Computed values

With r²SCAN, we obtain for Sr2La4Mg2RuO12 (space group I4/mmm, tetragonal) a relative change in magnetic moment per unit volumetric strain, (dM/M)/(dV/V) of 0.12 and a bulk modulus −V(∂P/∂V) of 151 GPa. With r²SCAN, we obtain for MgCu2-type ZrZn2 a relative change in magnetic moment per unit volumetric strain, (dM/M)/(dV/V) of 0.53 and a bulk modulus −V(∂P/∂V) of 113 GPa. Calculations on Zr3C2 (space group R-3m, rhombohedral) with r²SCAN yield a relative change in magnetic moment per unit volumetric strain, (dM/M)/(dV/V) of 0.02 and a bulk modulus −V(∂P/∂V) of 141 GPa. Calculations on Cr2Fe (space group Fmmm, orthorhombic) with r²SCAN yield a relative change in magnetic moment per unit volumetric strain, (dM/M)/(dV/V) of 1.57 and a bulk modulus −V(∂P/∂V) of 86.3 GPa. Calculations on Ba8Au2Ge (space group Cm, monoclinic) with r²SCAN yield a relative change in magnetic moment per unit volumetric strain, (dM/M)/(dV/V) of 0.61 and a bulk modulus −V(∂P/∂V) of 10.7 GPa. With r²SCAN, we obtain for Mn2RhAu6 (space group C2/m) a relative change in magnetic moment per unit volumetric strain, (dM/M)/(dV/V) of 0.32 and a bulk modulus −V(∂P/∂V) of 146 GPa. With r²SCAN, we obtain for Pt2GaCrO8 (space group Cmmm, orthorhombic) a relative change in magnetic moment per unit volumetric strain, (dM/M)/(dV/V) of 2.12 and a bulk modulus −V(∂P/∂V) of 241 GPa. With r²SCAN, we obtain for Sr8NiAu2 (space group C2/m, monoclinic) a relative change in magnetic moment per unit volumetric strain, (dM/M)/(dV/V) of 7.72 and a bulk modulus −V(∂P/∂V) of 21.3 GPa.